Calculated properties

Calculations on Fe₈Pt₆CoPd (space group No. 2) with DFT-r2SCAN yield a unit-cell volume (16 atoms) of 218.3 Å³ and a volume per atom of 13.64 Å³.

Calculations on SrMg2N2 (space group P-3m1) with DFT-HSE06 yield a unit-cell volume of 71.25 Å³ and a number of atoms in the cell of 5.

Calculations on Sc2CS (space group P63/mmc) with DFT-r2SCAN yield a unit-cell volume (8 atoms) of 122.8 Å³ and a volume per atom of 15.35 Å³.

Calculations on La15RuO16Se4S8 (space group Pmm2) with DFT-r2SCAN yield a unit-cell volume (44 atoms) of 898.0 Å³.

Calculations on TlIn₃S₅ (space group No. 12) with DFT-HSE06 yield a unit-cell volume (Z = 4) of 883.4 Å³.

Calculations on Ni₃Co₃Al₂ (space group No. 187) with DFT-PBEsol yield a unit-cell volume of 88.17 Å³, a number of formula units Z of 1 and a volume per atom of 11.02 Å³.

With DFT-r2SCAN, we obtain for AuNiS2 (space group P2/c) a unit-cell volume (Z = 2) of 135.6 Å³.

Calculations on Ba₃Ho₂P₄S₁₆ (space group No. 60) with vdW-DF2 yield a unit-cell volume of 2696 Å³ and a number of formula units Z of 4.

Calculations on Nb₂S₃ (space group No. 11) with r2SCAN+rVV10 yield a unit-cell volume of 179.2 Å³ and a number of atoms in the cell of 10.

Calculations on MnFeCo₃NiPd₂ (space group No. 12) with DFT-PBEsol yield a unit-cell volume of 190.7 Å³ and a number of atoms in the cell of 16.

With r2SCAN+rVV10, we obtain for RbCdAs (space group No. 129) a unit-cell volume (Z = 2) of 172.7 Å³.

Calculations on Li₂MgAg (space group No. 225) with DFT-r2SCAN yield a unit-cell volume (Z = 4) of 272.8 Å³.

With DFT-r2SCAN, we obtain for RbLi₂I₂Br (space group No. 44) a unit-cell volume of 431.4 Å³ and a number of atoms in the cell of 12.

Calculations on Y2Au2Zn3 (space group C2/m) with DFT-PBEsol yield a unit-cell volume (14 atoms) of 266.2 Å³ and a volume per atom of 19.01 Å³.

With DFT-HSE06, we obtain for Al₆C₃N₂ (space group No. 166) a unit-cell volume (hexagonal axes, Z = 3) of 368.6 Å³.

Calculations on Ga₂NP (space group No. 156) with MACE-MPA-0 (machine-learned potential) yield a unit-cell volume of 64.42 Å³, a number of atoms in the cell of 4 and a volume per atom of 16.10 Å³.